First-principles data

formula; symmetry; method; vibrational contribution to the entropy at 50 K [J/(mol K)]; vibrational contribution to the entropy at 100 K [J/(mol K)]; vibrational contribution to the entropy at 200 K [J/(mol K)]; vibrational contribution to the entropy at 298 K [J/(mol K)]; vibrational contribution to the entropy at 600 K [J/(mol K)]; vibrational contribution to the entropy at 1000 K [J/(mol K)]
Al2GeSe; I-42d; r2SCAN meta-GGA; 11.2; 36.8; 82.4; 116.4; 182.0; 232.0